Computed values

[HSE06 hybrid DFT] cubic Na2O (space group #225): theoretical minimum vertical band gap = 3.497 eV
[DFT-LDA] trigonal MgZn3SSe3 (space group #156): theoretical minimum vertical band gap = 1.752 eV
[HSE06 hybrid DFT] orthorhombic RbAu2PTe4 (space group #23): theoretical minimum vertical band gap = 1.308 eV
[r2SCAN meta-GGA] rhombohedral Ga3AlN3P (space group #160), +2% biaxial strain in the (0001) plane, other dimensions held: theoretical minimum vertical band gap = 0.504 eV